Simulation summary

Formula  Symmetry  System  Functional  Result
AlCaN3Si  P21  electron carriers  r²SCAN + SOC  maximum PF/τ at 300 K 5.5 ×10¹⁰ W/(m K² s); maximum PF/τ at 600 K 15 ×10¹⁰ W/(m K² s); maximum PF/τ at 900 K 30 ×10¹⁰ W/(m K² s)
Ag3Ga2InSe6  I-4  p-type conduction  HSE06 + SOC  largest ratio of power factor to scattering time at 300 K with a thermopower of at least 100 μV/K in magnitude 4.5 ×10¹⁰ W/(m K² s)